Computed values

With DFT-r2SCAN, we obtain for Ti3MnPd4 (space group P4/mmm, no. 123) (-1.6% isotropic strain within the (001) plane) an average DOS within approximately ±0.2 eV of the Fermi level of 0.536 states/eV per atom, a strain-induced change in total energy of 4.181 meV atom⁻¹ and a mean in-plane stress (negative in compression) of -2.792 GPa.

With r2SCAN+rVV10 with HSE06 band edges, we obtain for cubic CdSe (110) on cubic CsH (110), fit 3 an E_v(CdSe) - E_v(CsH) of 0.460 eV and an E_c(CdSe) - E_c(CsH) of -1.37 eV.

With r2SCAN+rVV10, we obtain for α-W (110) on trigonal SrSb2O6 (10-11) a shortest interatomic distance across the interface of 2.00 angstrom and an interface dipole potential step ΔV of 0.897 eV.

Calculations on Cu_Ru in RuRhNi2Al4 (space group P4/mmm, no. 123) (1 out of 4) with optB86b-vdW yield an average DOS within approximately ±0.4 eV of the Fermi level of 0.435 states/eV per atom.

Calculations on AuAl5S8 (space group F-43m, no. 216) with DFT-r2SCAN yield a wavenumber of the highest-lying longitudinal polar phonon of 477 cm⁻¹.

Calculations on the (10-10) surface of Cs3Pd2 (space group R-3) with DFT-r2SCAN (remark: perhaps lowered by a distortion) yield an E_surf of 0.15 J/m^2.

With DFT-r2SCAN, we obtain for WPt2Cu (space group P4/mmm, no. 123) an average atomic basin volume of tungsten from Bader analysis of 12.9 Å3, an average atomic basin volume of platinum from Bader analysis of 17.0 Å3 and an average atomic basin volume of copper from Bader analysis of 10.7 Å3.

With r2SCAN+rVV10, we obtain for C13H11FO4 (space group P-1, no. 2) a band gap pressure coefficient of -78.2 meV/GPa, a calculated volume deformation potential of the band gap a_V of 0.95 eV, a calculated rate of change of the minimum vertical gap with the natural logarithm of volume of 1.12 eV and a K of 12.2 GPa.

Calculations on potassium pentafluoromanganate(III) (space group C2/c, no. 15) with r2SCAN+U yield a conduction-band effective mass along b of 5.2 m₀ and a conduction-band effective mass along a of 16 m₀.

Calculations on the Lu_Hf–S_O complex in m-hafnium(IV) oxide with PBE0 (remark: a level of Lu_Hf–S_O may be missing) yield a binding energy E_b (Lu_Hf^- + S_O^4+ ⇌ (Lu_Hf–S_O)^3+, energy released on pairing) of 1.25 eV, a binding energy E_b (Lu_Hf^- + S_O^2+ ⇌ (Lu_Hf–S_O)^+, energy released on pairing) of 0.76 eV and a binding energy E_b (Lu_Hf^- + S_O^0 ⇌ (Lu_Hf–S_O)^-, energy released on pairing) of 0.19 eV.

With DFT-PBEsol, we obtain for Ta7Si (space group I4/mmm, no. 139) a calculated E_gap of 0.00 eV.

With DFT-PBEsol, we obtain for RhPt2Al4 (space group R-3m, no. 166) (remark: without LO-TO splitting) a highest optical phonon frequency at Γ of 356 cm⁻¹.

With DFT-r2SCAN, we obtain for the Te_Si–Te_Si complex in elemental silicon a trap level E_t − E_v (2+/+) of 0.48 eV and a trap level E_t − E_v (+/0) of 0.72 eV.

With DFT-r2SCAN, we obtain for Y4PdPt2 (space group R-3m, no. 166) an ε_2^inter(0.5 eV) of 69, an ε_2^inter(0.75 eV) of 41, an ε_2^inter(1 eV) of 29, an ε_2^inter(1.25 eV) of 19, an ε_2^inter(1.5 eV) of 16 and an ε_2^inter(2 eV) of 8.1.

Calculations on cubic Laves phase ThMg2 with DFT-r2SCAN yield a ħΩ_p of 3.7 eV, a r.m.s. band velocity at the Fermi level of 0.41 ×10⁶ m/s, a D(E_F) including both spins of 0.79 per eV per atom, an electron-phonon coupling parameter λ_ep of 0.66, a λ_tr of 0.65 and an energy below which phonons contribute 50% of the transport coupling constant λ_tr of 6.5 meV.

With r2SCAN+rVV10, we obtain for Ba4GaSb4 (space group P42/nmc, no. 137) an electronic density of states at the Fermi level N(E_F) of 0.58 per eV per atom.

With r2SCAN+rVV10, we obtain for Tl8BaCaTe6 (space group I4/m, no. 87) a bulk modulus B of 27 GPa.

With r2SCAN+U, we obtain for CsBa2Cr2F11 (space group I4/mmm, no. 139) a ⟨μ_spin(Cr)⟩ including induced moments of 3 μB.

With DFT-HSE06, we obtain for Pb3GeO5 (space group P21, no. 4) a calculated direct gap E_g^dir of 3.34 eV.

With DFT-HSE06, we obtain for Bi3GaS6 (space group Cmc21, no. 36) a calculated direct gap E_g^dir of 2.16 eV, a crystallographic density D_x of 5.94 g cm⁻³ and an E_hull (compound itself excluded from the hull) of 37 meV atom⁻¹.

With r2SCAN+rVV10 and r2SCAN, we obtain for ZnS2O6F2 (space group P-3, no. 147) a Fröhlich α (electrons) of 2.96, a polaronic binding energy of a conduction electron of 159 meV, a polaron mass for electrons of 1.2 m₀, a hole Fröhlich parameter α_h of 8.95 and an average LO phonon energy of 51 meV.

Calculations on BaCdTiSe4 (space group P4/nbm, no. 125) with SevenNet-0 (machine-learned potential) yield a lowest zone-center optical phonon frequency (negative if imaginary) of 28.12 cm⁻¹.

Calculations on the (110) surface of NiRh2 (space group Immm) with DFT-r2SCAN yield a WF of 5.02 eV.

With r2SCAN+U, we obtain for AgNiF3 (space group Cmcm, no. 63) (for T = 300 K) a cubic force at classical thermal amplitudes (% of harmonic) of 23, a percentage contribution of four-phonon processes to the scattering of heat-carrying phonons of 18 and a coherence contribution to lattice thermal conductivity in percent of 11.